DFT results

[r2SCAN+rVV10] As30Ge30Te28Se12 glass (remark: a learned potential made the glass; this method failed its lab check; its conductivities tend to be low): harmonic Allen-Feldman heat conductivity at room temperature = 0.149 W/mK, coefficient of thermal diffusivity at room temperature = 0.111 mm²/s
[r2SCAN+rVV10] amorphous Si77Zn23 oxide (remark: a learned potential made the glass; the cells have voids; this method failed its lab check; its conductivities tend to be low): harmonic Allen-Feldman heat conductivity at room temperature = 0.800 W/mK, coefficient of thermal diffusivity at room temperature = 0.455 mm²/s